DFT (r2SCAN) gives BiSr3NaO6 (No. 167) an electronic permittivity of 3.69, a lowest optical vibration at Γ of 94 cm⁻¹ and a highest vibration at Γ, with the longitudinal shift of 597 cm⁻¹.
DFT (r2SCAN) predicts that InBiTe3 (No. 166) has an electronic permittivity of 20.02.
DFT (r2SCAN) gives KNbMoO6 (P1) an electronic permittivity of 4.33, a lowest optical vibration of 42 cm⁻¹, a highest vibration at Γ, with the longitudinal shift of 959 cm⁻¹, a largest principal Born charge of Nb of 11.26 e and a largest principal refractive index of 2.13.
DFT (r2SCAN) predicts that CuAgLu2Te4 (No. 81) has an electronic permittivity of 10.34.
DFT (r2SCAN) gives Cd2CaSb2 (No. 164) an electronic permittivity of 13.34.
hybrid DFT (HSE06) predicts that Pb2RbF5 (No. 71) has an electronic permittivity of 2.72, a lowest optical vibration of -13 cm⁻¹ and a top vibration frequency of 443 cm⁻¹.
DFT (r2SCAN) gives CaS2C2N2 (No. 15) an electronic permittivity of 3.60.
DFT (r2SCAN) gives ilmenite BiNaO3 (No. 148) an electronic permittivity of 4.01, a lowest optical vibration at Γ of 99 cm⁻¹ and a highest vibration at Γ, with the longitudinal shift of 581 cm⁻¹.